DFT results

r2SCAN gives Cu₃Sn with cobalt occupying 3 out of 30 copper sites and aluminum occupying 5 out of 10 tin sites a volume change on formation from the elements of -7.09 %, a ΔHf of -0.0701 eV/atom and an energy above the convex hull of competing phases of 0.064 eV/atom.

r2SCAN gives SnNiCoTi (space group F4̄3m) an E above hull of 82 meV atom⁻¹, a crystal binding energy relative to isolated atoms of 4.68 eV per atom, a DOS(EF) of 0.51 per eV per atom, a band value of the electronic specific heat coefficient of 4.80 mJ/(mol K²), a calculated density of 8.39 g/cm³ and a DFT+SOC formation energy of -0.352 eV per atom.

r2SCAN predicts that L12 scandium trialuminide (ScAl3) (space group Pm3̄m) has an E above hull of 0.0 meV atom⁻¹, a crystal binding energy relative to isolated atoms of 4.18 eV per atom, a DOS(EF) of 0.30 per eV per atom, a band value of the electronic specific heat coefficient of 2.80 mJ/(mol K²) and a calculated density of 3.06 g/cm³. As measured, it has a density of 3.032 g/cm³ (X-ray density).

PBEsol predicts that Sc2IrAg (space group Fm-3m) has a lowest zone-center optical phonon frequency (negative if imaginary) of 90.99 1/cm, an orientation-averaged linear thermal expansion coefficient αL(300 K) of 10.88 10⁻⁶/K, a mode-averaged Grüneisen parameter at T = 300 K of 1.926, a Cp at 300 K of 98.20 J/(mol K) and a S(298.15 K) of 149.32 J/(mol K).

r2SCAN predicts that OsCeSi (space group P4/nmm) has a vibrational contribution to the entropy at 50 K of 12.0 J/(mol K), a vibrational contribution to the entropy at 100 K of 35.7 J/(mol K), a vibrational contribution to the entropy at 200 K of 73.2 J/(mol K), a vibrational contribution to the entropy at 298 K of 99.6 J/(mol K), a vibrational contribution to the entropy at 600 K of 149.4 J/(mol K) and a vibrational contribution to the entropy at 1000 K of 187.2 J/(mol K).

r2SCAN gives RbBa(CO3)2 (space group C2/c) an E above hull of 73 meV atom⁻¹, a crystal binding energy relative to isolated atoms of 5.45 eV per atom, a DOS(EF) of 0.53 per eV per atom, a band value of the electronic specific heat coefficient of 12.5 mJ/(mol K²) and a calculated density of 3.28 g/cm³.

r2SCAN predicts that CuAgAs₂O₆ (space group C2/c) has a CV at 50 K of 59 J/(mol K), a CV at 100 K of 107 J/(mol K), a CV at 200 K of 162 J/(mol K), a CV at 298 K of 193 J/(mol K), a CV at 600 K of 230 J/(mol K) and a CV at 1000 K of 242 J/(mol K).

PBEsol+DMFT gives InCoIrLu (space group Imm2) a Sommerfeld coefficient of 4.464 mJ/(mol K²).

r2SCAN gives Fe₅WTa₆ (space group Cmmm) an E above hull of 68 meV atom⁻¹, a crystal binding energy relative to isolated atoms of 6.61 eV per atom, a DOS(EF) of 0.67 per eV per atom, a band value of the electronic specific heat coefficient of 18.8 mJ/(mol K²), a calculated density of 14.47 g/cm³ and a DFT+SOC formation energy of -0.037 eV per atom.

r2SCAN gives BeCN₂ (space group I4̄m2) a CV at 50 K of 2.8 J/(mol K), a CV at 100 K of 12.4 J/(mol K), a CV at 200 K of 36.0 J/(mol K), a CV at 298 K of 53.2 J/(mol K), a CV at 600 K of 78.0 J/(mol K) and a CV at 1000 K of 89.2 J/(mol K).

r2SCAN predicts that V₄TiTlS₈ (space group C2/m) has an E above hull of 7 meV atom⁻¹, a crystal binding energy relative to isolated atoms of 4.75 eV per atom, a DOS(EF) of 0.09 per eV per atom, a band value of the electronic specific heat coefficient of 3.1 mJ/(mol K²), a calculated density of 4.56 g/cm³ and a DFT+SOC formation energy of -1.236 eV per atom.

r2SCAN+rVV10 predicts that amorphous Hf51Ti35Zr14 oxide (remark: a learned potential made the glass) has a vibrational entropy at 300 K of 2.29 k_B per atom and a zero-point energy (ZPE) of 70.5 meV atom⁻¹.

r2SCAN+rVV10 gives Sr₂BaAs₂ (space group P3̄m1) a CV at 50 K of 63.0 J/(mol K), a CV at 100 K of 101.0 J/(mol K), a CV at 200 K of 118.0 J/(mol K), a CV at 298 K of 121.5 J/(mol K), a CV at 600 K of 124.0 J/(mol K) and a CV at 1000 K of 124.5 J/(mol K).

r2SCAN predicts that AlCo₆Sc₅ (space group Cmmm) has an E above hull of 27 meV atom⁻¹, a crystal binding energy relative to isolated atoms of 4.65 eV per atom, a DOS(EF) of 0.25 per eV per atom, a band value of the electronic specific heat coefficient of 7.1 mJ/(mol K²) and a calculated density of 5.69 g/cm³.

PBEsol+DMFT predicts that Co₂KSe₂ (space group I4/mmm) has a Sommerfeld coefficient of 38.945 mJ/(mol K²).

r2SCAN+U predicts that Mo₃Cu₂YbO₁₂ (space group P2₁/m) has a DOS(EF) of 0.36 per eV per atom, a band value of the electronic specific heat coefficient of 15.3 mJ/(mol K²), a calculated density of 5.34 g/cm³, a DFT+SOC formation energy of -1.971 eV per atom and a N(EF) with SOC of 0.43 per eV per atom.

r2SCAN predicts that AuAg₅Mg₂ (space group Pbam) has an E above hull of 25 meV atom⁻¹, a crystal binding energy relative to isolated atoms of 2.84 eV per atom, a DOS(EF) of 0.30 per eV per atom, a band value of the electronic specific heat coefficient of 5.60 mJ/(mol K²), a calculated density of 9.35 g/cm³ and a DFT+SOC formation energy of -0.195 eV per atom.

r2SCAN, harmonic, at constant volume predicts that Co₂USi₂ (space group I4/mmm) has a harmonic heat capacity CV at 298 K (r2SCAN) of 109.5 J/(mol K).

r2SCAN+rVV10 predicts that Pu₂CaTl₃Te₆ (space group C2/m) has an E above hull of 18 meV atom⁻¹, a crystal binding energy relative to isolated atoms of 3.69 eV per atom, a DOS(EF) of 0.35 per eV per atom, a band value of the electronic specific heat coefficient of 9.8 mJ/(mol K²), a calculated density of 7.55 g/cm³ and a DFT+SOC formation energy of -1.013 eV per atom.

PBEsol+DMFT predicts that the (112̄0) NiCo surface (space group P6̄m2) (4.9 Å thick film) has a Sommerfeld coefficient of 47.02 mJ/(mol K²).

ab initio molecular dynamics (r2SCAN+rVV10, at a learned potential's melting point) gives In₁₄Mg₄Sb₁₇ (space group Cm) (temperature: melting, phases: both) a latent heat of melting from ab initio MD of 798 kJ/mol, a (V_liquid − V_solid)/V_solid at Tm of -10.2 %, a DFT-MD liquid density ρL at the computed Tm of 5.83 g/cm³, an AIMD density of states at the Fermi level of the liquid at the calculated melting point of 0.43 per eV and atom and a V_solid at the calculated melting point Tm (ab initio MD) of 34.24 Å³ per atom.

PBEsol+DMFT at 600 K with a fixed double counting predicts that Y5Ni2 (space group C2/c) has a magnetic-ion contribution to the states at the poorer edge of the DMFT gap (0 if there is no gap or a wide band sets it) of 0.00 % and an electronic heat capacity coefficient by DMFT of 21 mJ/(mol K²).

r2SCAN predicts that Bi₂LuO₄I (space group P4/mmm) has a CV at 50 K of 56.8 J/(mol K), a CV at 100 K of 100.0 J/(mol K), a CV at 200 K of 149.6 J/(mol K), a CV at 298 K of 172.0 J/(mol K), a CV at 600 K of 192.0 J/(mol K) and a CV at 1000 K of 196.8 J/(mol K).

r2SCAN predicts that GaNbTi₂ (space group Cmcm) has an E above hull of 0.0 meV atom⁻¹, a crystal binding energy relative to isolated atoms of 5.02 eV per atom, a DOS(EF) of 0.78 per eV per atom, a band value of the electronic specific heat coefficient of 7.32 mJ/(mol K²) and a calculated density of 6.55 g/cm³.